Simulation summary

Crystal & Space group & Theory & Mean interband ε2 from 800 to 2500 nm \\
\hline
PrNiGe₃ & No. 65 & DFT-r2SCAN & 27 \\
Ag₆In & No. 148 & DFT-r2SCAN & 28 \\
ScNi₂Si & No. 194 & DFT-r2SCAN & 27 \\
TiMnFe₂ & No. 123 & DFT-r2SCAN & 31 \\
Ti₄PTe₅ & No. 12 & DFT-r2SCAN & 23 \\
SrCaZn₂In₂ & No. 164 & DFT-r2SCAN & 26 \\
ZrOsAs & P-62m & DFT-r2SCAN & 27 \\
Sr₂NiAl₄Ge₂ & No. 139 & DFT-r2SCAN & 11 \\